DFT results

Task: estimate the r2SCAN result for CdHf2 (I4/mmm).
Answer: real permittivity ε′ at 633 nm -0.51 and imaginary part of the dielectric function at 633 nm 26

Task: estimate the r2SCAN result for Ga2Ni2ScY (P-3m1).
Answer: real permittivity ε′ at 633 nm -7.0 and imaginary part of the dielectric function at 633 nm 14

Q: What does r2SCAN give for In2Pd3Ti (P4/mmm)?
A: The real permittivity ε′ at 633 nm is -6.0 and the imaginary part of the dielectric function at 633 nm is 18.

Q: What does r2SCAN give for ScCo2Al (P4/mmm)?
A: The real permittivity ε′ at 633 nm is 8.6 and the imaginary part of the dielectric function at 633 nm is 23.

Q: What does r2SCAN give for Pd2SnTe (P-6m2)?
A: The real permittivity ε′ at 633 nm is -8.0 and the imaginary part of the dielectric function at 633 nm is 21.

Q: What does r2SCAN give for Y2Ni2Rh5Zn (P4/mbm)?
A: The real permittivity ε′ at 633 nm is -12 and the imaginary part of the dielectric function at 633 nm is 22.

Q: What does r2SCAN give for Au4Ga3Y2Zn (P-4m2)?
A: The real permittivity ε′ at 633 nm is -8.8 and the imaginary part of the dielectric function at 633 nm is 11.

Task: estimate the r2SCAN result for AgBaO2 (P4/mmm).
Answer: real permittivity ε′ at 633 nm 0.08 and imaginary part of the dielectric function at 633 nm 1.1

Task: estimate the r²SCAN+U result for Sr4CrTa3O12 (Im-3m).
Answer: real permittivity ε′ at 633 nm 1.6 and imaginary part of the dielectric function at 633 nm 0.35

Q: What does r2SCAN give for TaZn2 (P63/mmc)?
A: The real permittivity ε′ at 633 nm is -4.2 and the imaginary part of the dielectric function at 633 nm is 20.

Task: estimate the r²SCAN+rVV10 result for AgAuTe2 (C2/m).
Answer: real permittivity ε′ at 633 nm -4.9 and imaginary part of the dielectric function at 633 nm 13

Q: What does r2SCAN give for BiCY3 (Pm-3m)?
A: The real permittivity ε′ at 633 nm is -0.80 and the imaginary part of the dielectric function at 633 nm is 6.8.

Task: estimate the r2SCAN result for ScTiRu2 (Fm-3m).
Answer: real permittivity ε′ at 633 nm 8.9 and imaginary part of the dielectric function at 633 nm 27

Q: What does r²SCAN+rVV10 give for GeTe4Th4 (C2/m)?
A: The real permittivity ε′ at 633 nm is 5.8 and the imaginary part of the dielectric function at 633 nm is 4.0.

Task: estimate the r2SCAN result for AgIn6Mg5 (Immm).
Answer: real permittivity ε′ at 633 nm -23 and imaginary part of the dielectric function at 633 nm 26

Q: What does r2SCAN give for CS4Sc8 (R-3m)?
A: The real permittivity ε′ at 633 nm is -1.2 and the imaginary part of the dielectric function at 633 nm is 13.

Q: What does r2SCAN give for ScNbGaC (P-6m2)?
A: The real permittivity ε′ at 633 nm is -0.83 and the imaginary part of the dielectric function at 633 nm is 20.

Q: What does r2SCAN give for PtRu2V (P4/mmm)?
A: The real permittivity ε′ at 633 nm is -3.2 and the imaginary part of the dielectric function at 633 nm is 52.

Task: estimate the r2SCAN result for Cu4Si4Zr3 (Immm).
Answer: real permittivity ε′ at 633 nm 4.4 and imaginary part of the dielectric function at 633 nm 20

Q: What does r2SCAN give for Al16Co3Zr4 (P4/mmm)?
A: The real permittivity ε′ at 633 nm is 1.0 and the imaginary part of the dielectric function at 633 nm is 21.

Q: What does r2SCAN give for ClGe2La3 (Immm)?
A: The real permittivity ε′ at 633 nm is 6.3 and the imaginary part of the dielectric function at 633 nm is 8.8.

Q: What does r2SCAN give for PtRhZn (Pm)?
A: The real permittivity ε′ at 633 nm is -15 and the imaginary part of the dielectric function at 633 nm is 21.

Task: estimate the r2SCAN result for CaHgPb (P63/mmc).
Answer: real permittivity ε′ at 633 nm -9.2 and imaginary part of the dielectric function at 633 nm 28

Task: estimate the r2SCAN result for Pd6BiSe (R-3m).
Answer: real permittivity ε′ at 633 nm 0.32 and imaginary part of the dielectric function at 633 nm 20